DFT results

Crystal & Space group & Case & Functional & Mean isomer shift against InSb [mm/s] \\
\hline
La3CaSb4 & No. 221 & Sb-121 Mossbauer data & r2SCAN+rVV10 & 0.78 \\